With r²SCAN, we obtain for Ca₄MgTe₂Se₃ [Imm2, no. 44] a unit cell volume of 548.0 Å³, a number of atoms in the cell of 20 and a volume per atom of 27.40 Å³.

With PBE+U, we obtain for PbV₂P₄O₁₄ [P1̄, no. 2] a unit cell volume of 274.5 Å³, a number of atoms in the cell of 21 and a volume per atom of 13.07 Å³.

With r²SCAN, we obtain for Sc₃TiC₂ [R3̄m, no. 166] a unit cell volume (hexagonal axes) of 2372 Å³ and a number of formula units Z of 24.

With SevenNet-0 (machine-learned potential), we obtain for iron(II) pyrophosphate [P2₁/c, no. 14] a unit cell volume (Z = 2) of 251.5 Å³.

Calculations on InGa₃Sb₄ [Pmm2, no. 25] with PBE yield a unit cell volume of 253.0 Å³ and a number of formula units Z of 1.

Calculations on Sn4ZrS9Te [P3m1] with HSE06+D3(BJ) yield a unit cell volume of 335.9 Å³ and a number of formula units Z of 1.

Calculations on CoAg [Cmmm, no. 65] with EAM (force field) yield a unit cell volume of 57.19 Å³ and a number of atoms in the cell of 4.

Calculations on Bi₂₅O₂₄Cl₂₇ [Cm, no. 8] with r2SCAN+rVV10 yield a unit cell volume of 3013 Å³ and a number of atoms in the cell of 152.

With rigid-ion Morse (force field), we obtain for BaCaSn₂O₆ [I4̄2m, no. 121] a unit cell volume of 266.9 Å³, a number of atoms in the cell of 20 and a volume per atom of 13.35 Å³.

With LAK, we obtain for Hf2PtNiSi2 [R3m] a unit cell volume (hexagonal axes) of 317.3 Å³ and a number of atoms in the cell of 18.

With LDA, we obtain for cubic disodium sulfide a unit cell volume of 261.0 Å³ and a number of atoms in the cell of 12.

Calculations on RbNa₂As [Pmmn, no. 59] with PET-MAD-S 1.6 (machine-learned potential) (remark: doubtful: it relaxed to a cell whose proportions differ from the given one's by over 8%) yield a unit cell volume (Z = 2) of 247.7 Å³.

With PBEsol, we obtain for Ba₃Er₄O₉ [R3, no. 146] a unit cell volume (hexagonal axes) of 778.6 Å³ and a number of formula units Z of 3.

With CHGNet 0.3.0 (machine-learned potential), we obtain for Cs₂CdSeSO₆ [R3m, no. 160] a unit cell volume (hexagonal axes, Z = 3) of 626.6 Å³.

Calculations on In₂Ga₃Al₃As₈ [P3m1, no. 156] with r²SCAN yield a unit cell volume of 387.0 Å³ and a number of atoms in the cell of 16.

With PBE, we obtain for CdBrCl [R3m, no. 160] a unit cell volume (hexagonal axes) of 288.7 Å³, a number of formula units Z of 3 and a volume per atom of 32.08 Å³.

With PBEsol, we obtain for ilmenite-type ZnTiO3 [R-3] a unit cell volume (hexagonal axes, Z = 6) of 307.0 Å³.

Calculations on MgCdGe₄ [P2/m, no. 10] with HSEsol+SOC yield a unit cell volume of 127.3 Å³, a number of atoms in the cell of 6 and a volume per atom of 21.22 Å³.

Calculations on AgIn [P6₃/mmc, no. 194] with r²SCAN yield a unit cell volume of 90.92 Å³ and a number of atoms in the cell of 4.

With r²SCAN, we obtain for PdNiSi₂ [P4mm, no. 99] a unit cell volume (Z = 1) of 51.35 Å³.

With r2SCAN+rVV10, we obtain for Pb₂Pd [I4/mmm, no. 139] a unit cell volume (6 atoms) of 145.0 Å³ and a volume per atom of 24.16 Å³.

With PBEsol, we obtain for YSbTe₄ [P6̄m2, no. 187] a unit cell volume of 191.8 Å³ and a number of atoms in the cell of 6.

Calculations on KRhSe₂ [P3̄m1, no. 164] with r²SCAN yield a unit cell volume (Z = 1) of 92.37 Å³.

With SevenNet-l3i5 (machine-learned potential), we obtain for V₂Ni₂Au [P4/mbm, no. 127] a unit cell volume (10 atoms) of 134.5 Å³ and a volume per atom of 13.45 Å³.